Simulation summary

## Sr4RhO6 (R-3c), (10-11) surface, ending in O over 2 Sr, from the bulk band edges
r2SCAN results
valence band maximum below the vacuum level: 2.60 eV

## F$_{4}$HKOTe (P2$_{1}$, monoclinic)
r2SCAN results
electron Fröhlich coupling constant: 6.74
α$_{h}$: 19.9
effective LO phonon energy ħω_LO: 40 meV